DFT results

[r²SCAN] K3PuO4(OH)2·2H2O (space group P2_1/c): site moments (Pu) = 0.95 μB
[r2SCAN+rVV10] lithium thallium uranium selenide (Li2Tl2USe4) (space group C2/m): site moments (U) = 2.00 μB
[r2SCAN+U] NaMgCrF6 (space group P-31c): site moments (Cr) = 2.42 μB
[r2SCAN+U] lead indium neptunium chloride (Pb2InNpCl8) (space group P2/m): site moments (Np) = 3.70 μB
[r²SCAN] SnCrSeF2 (space group P4/mmm): site moments (Cr) = 3.05 μB, site moments (Sn) = 0.08 μB, site moments (F) = 0.03 μB
[r²SCAN] Ti-W-Co compound TiWCo4 (space group F-43m): site moments (W) = 0.47 μB, site moments (Co) = 1.64 μB
[r2SCAN+rVV10] rubidium sodium neptunium chloride (Rb2NaNpCl6) (space group P2_1/c): site moments (Np) = 3.68 μB
[r2SCAN+U+rVV10] rubidium yttrium cobalt chloride (RbYCoCl6) (space group C2): site moments (Co) = 2.69 μB
[r²SCAN] silver copper zinc chloride (Ag2CuZnCl6) (space group P1): site moments (Cu) = 0.51 μB
[r2SCAN+U] cerium bromide (CeBr3) (space group P6_3/m): site moments (Ce) = 1.00 μB
[r2SCAN+U] TiAmSi3O9 (space group P-6c2): site moments (Am) = 6.26 μB, site moments (Ti) = 0.20 μB
[r²SCAN] Ni5Rh6Pt (space group Cmmm): site moments (Pt) = 0.36 μB
[r²SCAN] ScMnPd14 (space group P4/mmm): site moments (Sc) = -0.04 μB, site moments (Mn) = 4.20 μB
[r²SCAN] K5CmMo4O16 (space group P2/m): site moments (Cm) = 6.41 μB
[r²SCAN] Y6CmO12 (space group R-3): site moments (Cm) = 4.57 μB
[r2SCAN+rVV10] Rb3Ce2ZrS6 (space group C2/m): site moments (Ce) = 1.05 μB, site moments (Zr) = 0.34 μB